DFT results

## monoclinic Tl$_{2}$Sc$_{4}$O$_{7}$ (C2/m)
r²SCAN+rVV10 results
total magnetic moment per formula unit: 0.00 μB

## tetragonal Y$_{2}$Bi (I4/mmm)
r2SCAN meta-GGA results
total magnetic moment per formula unit: 1.25 μB

## cubic FeRhSn (F$\bar{4}$3m)
r2SCAN meta-GGA results
total magnetic moment per formula unit: 3.02 μB

## SbBr4Cl (C2/m)
r²SCAN+D4 results
total magnetic moment per formula unit: 0.00 μB

## monoclinic SrLaZnSbO$_{6}$ (Pc)
r2SCAN meta-GGA results
total magnetic moment per formula unit: 0.00 μB

## cubic Ca$_{6}$TiO$_{8}$ (Fm$\bar{3}$m)
HSE06 hybrid DFT results
total magnetic moment per formula unit: 0.00 μB

## orthorhombic Sc$_{3}$InO$_{2}$ (Pmmn)
r2SCAN meta-GGA results
total magnetic moment per formula unit: 0.00 μB

## monoclinic CdMnO$_{2}$ (C2/m)
LDA+U results
total magnetic moment per formula unit: 0.00 μB

## GaAl(H2S)BrCl5·H2O (P-1)
r²SCAN+rVV10 results
total magnetic moment per formula unit: 0.00 μB

## tetragonal sodium tetrachlorobismuthate (I4$_{1}$/a)
r²SCAN+rVV10 results
total magnetic moment per formula unit: 0.00 μB

## monoclinic lithium trivanadate (P2$_{1}$/m)
r²SCAN+rVV10 results
total magnetic moment per formula unit: 0.00 μB

## Sr2Ga2Se5 (Pbca)
r²SCAN+rVV10 results
total magnetic moment per formula unit: 0.00 μB

## cubic MoCu$_{2}$Al (F$\bar{4}$3m)
LAK results
remark: another spin order may be lower
total magnetic moment per formula unit: 2.28 μB

## orthorhombic DyWO$_{4}$ (Cmmm)
r2SCAN meta-GGA results
remark: another spin order may be lower
total magnetic moment per formula unit: 4.00 μB

## cubic TcIn$_{26}$P$_{26}$Se (F$\bar{4}$3m)
r²SCAN+rVV10 results
total magnetic moment per formula unit: 5.00 μB

## hexagonal ScOsP (P$\bar{6}$2m)
r2SCAN meta-GGA results
total magnetic moment per formula unit: 0.00 μB

## cubic PmPd$_{6}$Zn (Fm$\bar{3}$m)
r2SCAN meta-GGA results
remark: 4f moments left out
total magnetic moment per formula unit: 0.00 μB

## Sr2HfMnO6 (I4/m)
DFT-LDA results
remark: other calculations of this phase find no net moment
total magnetic moment per formula unit: 3.0 μB

## monoclinic Fe$_{2}$Pd$_{8}$Ir (C2/m)
r2SCAN meta-GGA results
remark: another spin order may be lower
total magnetic moment per formula unit: 10.13 μB

## hexagonal PtFe (P$\bar{6}$m2)
SCAN results
remark: another spin order may be lower
total magnetic moment per formula unit: 3.27 μB

## monoclinic Cs$_{2}$AgNiF$_{6}$ (C2/m)
r²SCAN+U results
total magnetic moment per formula unit: 1.0 μB

## rhombohedral Ba$_{3}$NiO$_{4}$ (R$\bar{3}$c)
SCAN+rVV10 results
total magnetic moment per formula unit: 2.0 μB

## tolbachite (copper(II) chloride)
revPBE+D3 results
remark: in its own antiferromagnetic order
total magnetic moment per formula unit: 0.00 μB

## paramontroseite vanadium dioxide
r²SCAN+SOC results
total magnetic moment per formula unit: 1.00 μB

## tetragonal TiTa$_{2}$O$_{4}$N$_{2}$ (P4$_{2}$/mnm)
r2SCAN meta-GGA results
total magnetic moment per formula unit: 0.00 μB

## rhombohedral ScBiRu$_{2}$O$_{6}$ (R3)
PBE+U results
remark: another spin order may be lower
total magnetic moment per formula unit: 1.79 μB

## Mg3CuB4 (P-6m2)
r2SCAN meta-GGA results
total magnetic moment per formula unit: 0.00 μB

## rhombohedral KFe$_{3}$O$_{5}$ (R32)
r2SCAN meta-GGA results
total magnetic moment per formula unit: 0.00 μB

## MnNiSSe (Pmc21)
DFT-LDA results
remark: another spin order may be lower
total magnetic moment per formula unit: 3.03 μB

## Ge5Te6 (R-3m)
r²SCAN+rVV10 results
total magnetic moment per formula unit: 0.00 μB

## tetragonal TlCrTe$_{2}$ (P4/mmm)
DFT (PBEsol) results
remark: another spin order may be lower
total magnetic moment per formula unit: 4.18 μB

## CaMn2O5 (Pmmn)
PBEsol+SOC results
total magnetic moment per formula unit: 0.00 μB